{"formula": "Hf3TaN4", "sg": "Pmm2", "case": "+1.5% uniaxial strain along [100]", "xc": "r2SCAN meta-GGA", "longest Hf bond length in the first coordination shell [Å]": 2.288, "⟨ε_⊥⟩ [%]": -0.307}
{"formula": "Zr₄PdAg", "sg": "Cmmm", "case": "on the lattice of Zr4PdCu", "xc": "optPBE-vdW", "calculated VBM–CBM gap [eV]": 0.00}
{"formula": "MgCdHg₂S₄", "sg": "Pmm2", "xc": "r2SCAN meta-GGA", "calculated VBM–CBM gap [eV]": 1.05}
{"formula": "ordered Mg₀.₈₇₅Zn₀.₁₂₅", "sg": "I4/mmm", "xc": "r2SCAN meta-GGA", "C11 [GPa]": 58.3, "C12 [GPa]": 27.2, "C13 [GPa]": 39.6, "C33 [GPa]": 44.9, "C44 [GPa]": 30.9, "C66 [GPa]": 27.6}
{"formula": "TiMnCo", "sg": "Imma", "xc": "r2SCAN meta-GGA", "C11 [GPa]": 218, "C12 [GPa]": 42.5, "C13 [GPa]": 71.4, "C22 [GPa]": 288, "C23 [GPa]": 103, "C33 [GPa]": 234}
{"formula": "Ru₂ZrSi", "sg": "Fm3̄m", "case": "electron carriers", "xc": "r2SCAN + SOC", "remark": "The undoped crystal's own electrons and holes change the coefficient by 10 μV/K or more up to 10¹⁹ per cm³ at 600 K and up to 10²⁰ at 900 K, and the second set's often at heavier doping and lower temperature too. Those values, of which some even have their sign reversed, hang on the gap, and on giving electrons and holes the same relaxation time. HSE06 gives these bands a gap of 0.89 eV", "thermoelectric power (TEP) at 600 K with doping of 1e+18 per cubic centimetre [μV/K]": 102, "thermoelectric power (TEP) at 600 K with doping of 1e+19 per cubic centimetre [μV/K]": -358, "thermoelectric power (TEP) at 600 K with doping of 1e+20 per cubic centimetre [μV/K]": -349, "thermoelectric power (TEP) at 600 K with doping of 1e+21 per cubic centimetre [μV/K]": -163}
{"formula": "W₂RhIr₉", "sg": "P4/mmm", "xc": "r2SCAN meta-GGA", "ε_1 at 633 nm": -9.6, "ε″(633 nm)": 43}
{"formula": "CaPdCuP₂", "sg": "I4̄m2", "xc": "r2SCAN meta-GGA", "volume [Å^3/atom]": 16.1}
{"formula": "CaMg₄Au", "sg": "Pmma", "xc": "r2SCAN meta-GGA", "partial DOS of Ca 3d states at E_F per eV and Ca atom": 0.59, "partial DOS of Au 5d states at E_F per eV and Au atom": 0.035}
{"formula": "ordered Cd₀.₈Zn₀.₂S", "case": "(010) slab, about 10 Å thick ({110} on the underlying cubic axes), with Se for the outermost S", "xc": "DFT-LDA", "ionization energy [eV]": 5.81}
{"formula": "ScCu5Ga7", "sg": "Imm2", "xc": "r2SCAN meta-GGA", "electric field gradient (EFG) V_zz at scandium nuclei [×10²¹ V/m²]": -0.45, "scandium electric field gradient (EFG) asymmetry parameter": 0.15, "magnitude of the Sc quadrupole coupling constant [MHz]": 2.40, "highest NQR transition frequency for Sc [MHz]": 0.513}
{"formula": "Y₉Mg₅Rh₄", "sg": "P4/mmm", "xc": "r2SCAN meta-GGA", "remark": "metallic, and in good metals electrons carry most of the heat", "Pugh ratio (K/G)": 2.18, "v_l [km s⁻¹]": 4.37, "shear-wave speed c_s [km s⁻¹]": 2.33, "average sound velocity [km s⁻¹]": 2.60, "Debye temperature [K]": 266, "κ_ph,min [W/mK]": 0.59}